Simulation summary

Task: estimate the r²SCAN result for Fe6BSiGe (P-6).
Answer: unit cell volume (Z = 1) 99.35 Å³ and volume per atom 11.04 Å³